Ti₂CoNiIr₂Al₂ (No. 115) / r²SCAN / nearest neighbours (Ti–Co) 2.59 Å / nearest neighbours (Ti–Ir) 2.59 Å / nearest neighbours (Co–Al) 2.60 Å / nearest neighbours (Ir–Al) 2.60 Å / nearest neighbours (Ni–Al) 2.60 Å
SrCoF₆ (No. 12) / r2SCAN+U / nearest neighbours (Co–F) 1.78 Å / nearest neighbours (Sr–F) 2.65 Å
CaPd₆Au₆ (No. 71) / r²SCAN / nearest neighbours (Pd–Pd) 2.68 Å / nearest neighbours (Pd–Au) 2.71 Å / nearest neighbours (Ca–Au) 3.10 Å
CdFeCl4 (I-4) / r2SCAN+U+rVV10 / nearest neighbours (Fe–Cl) 2.32 Å / nearest neighbours (Cd–Cl) 2.48 Å
Ba₃CoScO₆ (No. 167) / r2SCAN+U / nearest neighbours (Co–O) 1.98 Å / nearest neighbours (Sc–O) 2.14 Å / nearest neighbours (Ba–O) 2.66 Å
α-tellurium monoiodide / r2SCAN+rVV10 / nearest neighbours (Te–I) 2.76 Å / nearest neighbours (Te–Te) 2.81 Å
Tl₃BiS₃ (No. 11) / r2SCAN+rVV10 / nearest neighbours (Bi–S) 2.77 Å / nearest neighbours (Tl–S) 2.92 Å
Cs₄Mn₃SnCl₁₂ (No. 229) / r2SCAN+U+rVV10 / nearest neighbours (Mn–Cl) 2.46 Å / nearest neighbours (Sn–Cl) 2.74 Å / nearest neighbours (Cs–Cl) 3.68 Å
ScTe (Fm-3m) / r2SCAN+rVV10 / nearest neighbours (Sc–Te) 2.93 Å
eakerite (Ca₂Al₂SnSi₆O₁₈(OH)₂·2H₂O) / r²SCAN / nearest neighbours (H–O) 0.97 Å / nearest neighbours (Si–O) 1.60 Å / nearest neighbours (Al–O) 1.73 Å / nearest neighbours (Sn–O) 2.02 Å / nearest neighbours (Ca–O) 2.40 Å
MnRu3Ir12 (P4/mmm) / r²SCAN / nearest neighbours (Ru–Ir) 2.68 Å / nearest neighbours (Mn–Ir) 2.70 Å
UCm6O12 (R-3) / r²SCAN / nearest neighbours (U–O) 2.10 Å / nearest neighbours (Cm–O) 2.30 Å
CrSeS (P-3m1) / r2SCAN+rVV10 / nearest neighbours (Cr–S) 2.32 Å / nearest neighbours (Cr–Se) 2.46 Å
ErRh3B2 (P6/mmm) / r²SCAN / nearest neighbours (Rh–B) 2.20 Å / nearest neighbours (Er–B) 3.10 Å
C23H14O (P-1) / r2SCAN+rVV10 / nearest neighbours (C–H) 1.08 Å / nearest neighbours (C–O) 1.23 Å / nearest neighbours (C–C) 1.36 Å
Ti2CoNiRh2Al2 (P-4m2) / r²SCAN / nearest neighbours (Ti–Co) 2.58 Å / nearest neighbours (Ti–Rh) 2.58 Å / nearest neighbours (Co–Al) 2.59 Å / nearest neighbours (Ni–Al) 2.59 Å / nearest neighbours (Rh–Al) 2.59 Å
Hf₂Ti₄Al₃C₃ (No. 15) / r²SCAN / nearest neighbours (Ti–C) 2.10 Å / nearest neighbours (Hf–C) 2.26 Å / nearest neighbours (Al–Al) 2.73 Å
FeCoAl₁₂ (No. 38) / r²SCAN / nearest neighbours (Fe–Al) 2.40 Å / nearest neighbours (Co–Al) 2.42 Å
V4W2Ga3C3 (C2/c) / r²SCAN / nearest neighbours (V–C) 2.01 Å / nearest neighbours (W–C) 2.06 Å / nearest neighbours (V–Ga) 2.69 Å
MgNi₂Si (No. 62) / r²SCAN / nearest neighbours (Ni–Si) 2.28 Å / nearest neighbours (Mg–Si) 2.65 Å
C₁₄H₃₂Gd₂O₂₈ (No. 2) / r2SCAN+rVV10 / nearest neighbours (H–O) 0.97 Å / nearest neighbours (H–C) 1.09 Å / nearest neighbours (C–O) 1.25 Å / nearest neighbours (Gd–O) 2.33 Å
YPd₅Ge₂ (No. 71) / r²SCAN / nearest neighbours (Pd–Ge) 2.41 Å / nearest neighbours (Y–Ge) 3.13 Å
double perovskite Sr₂EuRuO₆ / r²SCAN / nearest neighbours (Ru–O) 1.95 Å / nearest neighbours (Eu–O) 2.26 Å / nearest neighbours (Sr–O) 2.53 Å
Mn2F7 (P-1) / r2SCAN+U+rVV10 / nearest neighbours (Mn–F) 1.71 Å
K₂PuSnTe₄ (No. 10) / r2SCAN+rVV10 / nearest neighbours (Pu–Te) 3.11 Å / nearest neighbours (Sn–Te) 3.11 Å / nearest neighbours (K–Te) 3.50 Å
CaNbRu₂ (No. 123) / r²SCAN / nearest neighbours (Nb–Ru) 2.68 Å / nearest neighbours (Ca–Ru) 3.02 Å
AuVI₆ (No. 12) / r2SCAN+U+rVV10 / nearest neighbours (Au–I) 2.68 Å / nearest neighbours (V–I) 2.70 Å
C₉H₁₂N₂O (No. 4) / r2SCAN+rVV10 / nearest neighbours (H–N) 1.01 Å / nearest neighbours (C–H) 1.08 Å / nearest neighbours (C–O) 1.25 Å / nearest neighbours (C–N) 1.34 Å / nearest neighbours (C–C) 1.38 Å
NpO(SO₄) (No. 15) / r2SCAN+U / nearest neighbours (S–O) 1.47 Å / nearest neighbours (Np–O) 2.08 Å
Th₂ScAl₃ (No. 194) / r²SCAN / nearest neighbours (Al–Al) 2.81 Å / nearest neighbours (Sc–Al) 2.92 Å / nearest neighbours (Th–Al) 3.28 Å
Yb7Ni4InGe12 (P4/m) / r²SCAN / nearest neighbours (Ni–Ge) 2.33 Å / nearest neighbours (Yb–Ge) 2.94 Å / nearest neighbours (In–Ge) 2.98 Å
LaCu₄Si₃ (No. 123) / r²SCAN / nearest neighbours (Cu–Si) 2.41 Å / nearest neighbours (Si–Si) 2.41 Å / nearest neighbours (La–Si) 3.13 Å